Within r²SCAN, tetragonal Cs₂IBrF₂ (I4mm) is found to have a total magnetic moment of 0.00 μB/formula unit.
Within LDA, B20 manganese monosilicide is found to have a total magnetic moment of 0.71 μB/formula unit.
CuAlGeTe4 (I-4) was studied in HSE06+D3, where its total magnetic moment equals 0.00 μB/formula unit.
tetragonal V₃S₂ (I4/mmm) was studied in r2SCAN+rVV10, where its total magnetic moment equals 0.00 μB/formula unit.
Within HSE, orthorhombic perovskite iron(II) titanate (remark: not the ground state) is found to have a total magnetic moment of 4.0 μB/formula unit.
Within vdW-DF, Co3Cu (P4/mmm) (remark: another spin order may be lower) is found to have a total magnetic moment of 4.79 μB/formula unit.
Within r2SCAN+rVV10, tetragonal RbGaSe₂ (I4̄2d) is found to have a total magnetic moment of 0.00 μB/formula unit.
monoclinic VFe₃Si₂ (C2/m) was studied in r²SCAN, where its total magnetic moment equals 0.00 μB/formula unit.